| Compound | Symmetry | Method | Remark | Net moment [μB per formula unit] |
|---|---|---|---|---|
| tetragonal Fe₈Zn | I4/mmm | HSE06 | - | 22.53 |
| RbTe6 | C2/c | r2SCAN+rVV10 | - | 0.00 |
| trigonal Co₃Ti₂Si | P-3m1 | LDA | another spin order may be lower | 0.95 |
| trigonal NbMo₃Se₅Te₃ | P3m1 | r2SCAN+D3(BJ) | another spin order may be lower | 0.82 |
| orthorhombic NbI₂Cl₂ | Immm | HSE06+D3 | - | 0.00 |
| orthorhombic Cu₃Se₂S | Cmcm | r2SCAN | - | 0.00 |
| rhombohedral Ag₂MnWO₆ | R3 | PBEsol | another spin order may be lower | 3.0 |
| cubic Li₄MgZn₁₂Ga₁₂ | I-43m | r2SCAN | - | 0.00 |
| rhombohedral RbRhS₂ | R-3m | r2SCAN+rVV10 | - | 0.00 |
| hexagonal FeTe | P6₃/mmc | r2SCAN | other calculations of this phase find no net moment | 2.83 |
| Cr₂GeC MAX phase | - | BEEF-vdW | in its own antiferromagnetic order | 0.00 |
| tetragonal Tl₃AlF₆ | I4/m | PBE | - | 0.00 |
| ScGe3Te6 | P21/m | r2SCAN+rVV10 | - | 0.00 |
| YZr4N4 | I4/m | r2SCAN | - | 0.00 |
| orthorhombic MnFe₂Pd₃Ni₆ | Pmm2 | r2SCAN | another spin order may be lower | 15.49 |
| CsSrI3 | Cmcm | SCAN | - | 0.00 |
| Mn5Ge | P-3m1 | HSE06 | - | 20.70 |
| monoclinic SnO(SO₄) | C2/c | r2SCANh | - | 0.00 |
| hexagonal ScInO₃ | P6₃cm | r2SCAN | - | 0.00 |
| tetragonal ZrSiS | P4/nmm | r2SCAN+rVV10 | - | 0.00 |
| tetragonal SrIr₂Si₂ | I4/mmm | r2SCAN+rVV10 | - | 0.00 |
| monoclinic Pb₂UO₅ | P2₁/c | r2SCAN+rVV10 | - | 0.00 |
| cubic UZrC₂ | Fd-3m | r2SCAN | - | 0.18 |
| orthorhombic HfV₂O₅ | Cmcm | r2SCAN+U | - | 0.00 |